Computed values

With DFT-LDA, we obtain for O6 Sn1 Sr2 Ti1 (space group No. 38) a unit cell volume (Z = 2) of 248.2 Å³ and a volume per atom of 12.41 Å³.
Calculations on Lu1 Si2 (space group No. 141) with MS0 yield a conventional cell volume (12 atoms) of 216.3 Å³.
With DFT (PBEsol), we obtain for As1 In4 P2 Sb1 (space group No. 82) a cell volume of 450.7 Å³ and a number of atoms in the cell of 16.
With rVV10, we obtain for C15 Laves phase TaV2 a unit cell volume of 367.4 Å³ and a number of formula units Z of 8.
Calculations on Cs1 O3 V1 (space group No. 57) with revPBE (remark: it relaxed far from the starting structure) yield a cell volume of 533.8 Å³ and a number of atoms in the cell of 20.
With MACE-MPA-0 (machine-learned potential), we obtain for Sc5AlSb6 (space group R3) a conventional cell volume (hexagonal axes) of 1137 Å³ and a number of formula units Z of 3.
Calculations on F12 Hg1 Li2 Sn2 (space group No. 35) with r2SCAN+rVV10 yield a unit-cell volume (34 atoms) of 444.7 Å³.
Calculations on Bi2SbAsO8 (space group P-1) with r2SCAN+rVV10 yield a unit-cell volume of 144.0 Å³ and a number of formula units Z of 1.
Calculations on O4 Ta1 Y1 (space group No. 115) with PET-OMat-S (machine-learned potential) yield a volume of the conventional unit cell (Z = 1) of 69.97 Å³.
With HISS, we obtain for RePt2 (space group Cmcm) a unit cell volume (Z = 4) of 175.0 Å³.
With hybrid DFT (HSE06), we obtain for Cl1 Fe1 Na1 O6 (space group No. 149) a cell volume of 97.63 Å³, a number of formula units Z of 1 and a volume per atom of 10.85 Å³.
With r2SCAN+U, we obtain for O9 P2 Sr1 V2 (space group No. 62) a volume of the unit cell (Z = 4) of 704.5 Å³ and a volume per atom of 12.58 Å³.
Calculations on C1 Ni3 (space group No. 182) with DFT (r2SCAN) yield a volume of the unit cell (Z = 2) of 76.40 Å³.
Calculations on Al5 Ga1 Ti6 (space group No. 12) with PET-MAD-S 1.6 (machine-learned potential) yield a conventional cell volume of 383.7 Å³ and a number of formula units Z of 2.
With DFT (r2SCAN), we obtain for Fe7 Rh1 (space group No. 187) a cell volume V (8 atoms) of 100.1 Å³.
With SevenNet-0 (machine-learned potential), we obtain for CoRuSi4 (space group P4/mmm) a cell volume V of 83.61 Å³ and a number of atoms in the cell of 6.